[HSE06, on r2SCAN+rVV10's cells] BeRb2Cs2P2 (No. 166): HSE06 bandgap deformation potential dE_g/dlnV = -3.48 eV, HSE06 bandgap pressure coefficient dE_g/dP = 206.3 meV per GPa
[HSE06 under pressure (with r2SCAN's cells and pressures)] K2HgSn (Cmcm): HSE06 bandgap deformation potential dE_g/dlnV = 0.85 eV, HSE06 volume deformation potential of the minimum direct band gap = 0.28 eV